First-principles data

crystal	space group	system	functional	result
kesterite Ag2ZnSnTe4	-	Sn-119 Mossbauer data	r2SCAN+rVV10	isomer shift against CaSnO3 or SnO2 (Sn) 1.95 mm/s; quadrupole splitting (Sn) 0.03 mm/s; field gradient Vzz (Sn) -0.39 ×10²¹ V/m²; field gradient's asymmetry (Sn) 0.00
orthorhombic Ba2Ag3Sn	#69	Sn-119 Mossbauer data	r²SCAN	isomer shift against CaSnO3 or SnO2 (Sn) 1.99 mm/s; quadrupole splitting (Sn) 0.84 mm/s; field gradient Vzz (Sn) -9.77 ×10²¹ V/m²; field gradient's asymmetry (Sn) 0.48
orthorhombic AgSnTeS4	#74	Sn-119 Mossbauer data	r²SCAN	isomer shift against CaSnO3 or SnO2 (Sn) 2.24 mm/s; quadrupole splitting (Sn) 0.15 mm/s; field gradient Vzz (Sn) -1.63 ×10²¹ V/m²; field gradient's asymmetry (Sn) 0.91
orthorhombic BaIrSn2	#63	Sn-119 Mossbauer data	r²SCAN	isomer shift against CaSnO3 or SnO2 (Sn) 1.89 mm/s; quadrupole splitting (Sn) -0.79 mm/s; field gradient Vzz (Sn) 9.18 ×10²¹ V/m²; field gradient's asymmetry (Sn) 0.46
trigonal CaSn(SO4)2	#164	Sn-119 Mossbauer data	r²SCAN	isomer shift against CaSnO3 or SnO2 (Sn) 4.63 mm/s; quadrupole splitting (Sn) 0.31 mm/s; field gradient Vzz (Sn) -3.74 ×10²¹ V/m²; field gradient's asymmetry (Sn) 0.00
tetragonal ZrTaSn	#139	Sn-119 Mossbauer data	r²SCAN	isomer shift against CaSnO3 or SnO2 (Sn) 1.62 mm/s; quadrupole splitting (Sn) 0.25 mm/s; field gradient Vzz (Sn) -3.07 ×10²¹ V/m²; field gradient's asymmetry (Sn) 0.00
tetragonal TaNi14Sn	#123	Sn-119 Mossbauer data	r²SCAN	isomer shift against CaSnO3 or SnO2 (Sn) 1.21 mm/s; quadrupole splitting (Sn) -0.09 mm/s; field gradient Vzz (Sn) 1.04 ×10²¹ V/m²; field gradient's asymmetry (Sn) 0.00
cubic ZrCo4Sn	#216	Sn-119 Mossbauer data	r²SCAN	isomer shift against CaSnO3 or SnO2 (Sn) 1.28 mm/s; quadrupole splitting (Sn) 0.00 mm/s
Sc8NiSn2	C2/m	119Sn Mössbauer spectrum	r²SCAN	isomer shift against CaSnO3 or SnO2 (Sn) 1.65 mm/s; quadrupole splitting (Sn) -0.48 mm/s; field gradient Vzz (Sn) 5.80 ×10²¹ V/m²; field gradient's asymmetry (Sn) 0.01
monoclinic Pd3SnSb2	#11	Sn-119 Mossbauer data	r²SCAN	isomer shift against CaSnO3 or SnO2 (Sn) 2.19 mm/s; quadrupole splitting (Sn) -0.91 mm/s; field gradient Vzz (Sn) 10.7 ×10²¹ V/m²; field gradient's asymmetry (Sn) 0.44
tetragonal CaMg30SnO32	#123	Sn-119 Mossbauer data	r²SCAN	isomer shift against CaSnO3 or SnO2 (Sn) 4.24 mm/s; quadrupole splitting (Sn) -0.10 mm/s; field gradient Vzz (Sn) 1.19 ×10²¹ V/m²; field gradient's asymmetry (Sn) 0.00
orthorhombic Y2GaSnGe	#59	Sn-119 Mossbauer data	r²SCAN	isomer shift against CaSnO3 or SnO2 (Sn) 1.99 mm/s; quadrupole splitting (Sn) 1.82 mm/s; field gradient Vzz (Sn) -20.1 ×10²¹ V/m²; field gradient's asymmetry (Sn) 0.74
MgNi6Sn	P-6m2	119Sn Mössbauer spectrum	r²SCAN	isomer shift against CaSnO3 or SnO2 (Sn) 1.27 mm/s; quadrupole splitting (Sn) -0.11 mm/s; field gradient Vzz (Sn) 1.17 ×10²¹ V/m²; field gradient's asymmetry (Sn) 0.74
orthorhombic YZr2Sn	#63	Sn-119 Mossbauer data	r²SCAN	isomer shift against CaSnO3 or SnO2 (Sn) 1.71 mm/s; quadrupole splitting (Sn) 0.08 mm/s; field gradient Vzz (Sn) -0.86 ×10²¹ V/m²; field gradient's asymmetry (Sn) 0.72
Rb2SnBi	Pbcm	119Sn Mössbauer spectrum	r2SCAN+rVV10	isomer shift against CaSnO3 or SnO2 (Sn) 2.53 mm/s; quadrupole splitting (Sn) -1.00 mm/s; field gradient Vzz (Sn) 11.2 ×10²¹ V/m²; field gradient's asymmetry (Sn) 0.72
tetragonal YNi2Sn2	#139	Sn-119 Mossbauer data	r²SCAN	isomer shift against CaSnO3 or SnO2 (Sn) 1.68 mm/s; quadrupole splitting (Sn) -1.00 mm/s; field gradient Vzz (Sn) 12.1 ×10²¹ V/m²; field gradient's asymmetry (Sn) 0.00
tetragonal Ca4SnAs	#123	Sn-119 Mossbauer data	r²SCAN	isomer shift against CaSnO3 or SnO2 (Sn) 1.75 mm/s; quadrupole splitting (Sn) -0.19 mm/s; field gradient Vzz (Sn) 2.24 ×10²¹ V/m²; field gradient's asymmetry (Sn) 0.00
tetragonal Ta5VSn2	#115	Sn-119 Mossbauer data	r²SCAN	isomer shift against CaSnO3 or SnO2 (Sn) 1.28 mm/s; quadrupole splitting (Sn) -0.16 mm/s; field gradient Vzz (Sn) 1.91 ×10²¹ V/m²; field gradient's asymmetry (Sn) 0.45